With GGA-PBEsol, we obtain for Li3Sc(BO3)2 (space group C2) an ε$_{∞}$ of 3.21, a lowest zone-center optical phonon frequency of 47 1/cm and a wavenumber of the highest vibrational mode at the Brillouin zone center with TO–LO splitting of 1386 1/cm.

With PBEsol+DMFT at 600 K with a fixed double counting, paramagnetic, we obtain for trigonal Co$_{6}$H (space group P$\bar{3}$1m, No. 162) (double counting: fixed, kelvin: 600) a DMFT spectral gap in the paramagnetic state of 0.0 eV, a DMFT mass renormalization of 2.1, a DMFT Sommerfeld coefficient per mole of formula units of 96.1 mJ/(mol K²), a maximum single-axis long-lived local moment of the paramagnetic phase from DMFT of 0.7 μB and a maximum instantaneous local moment along a single axis (DMFT) of 1.59 μB.

With the free ion's multiplets, we obtain for rhombohedral Sm$_{2}$Mg$_{3}$Zn (space group R$\bar{3}$m, No. 166) a free-ion μ$_{eff}$ of the f ion at 300 K of 1.6 μB.

Calculations on trigonal W$_{2}$Mo (space group P$\bar{3}$m1, No. 164) (+3% biaxial strain in the (0001) plane) with EAM (force field) yield a frequency of the lowest Γ-point optical mode (negative values denote imaginary frequencies) of 132.3 1/cm.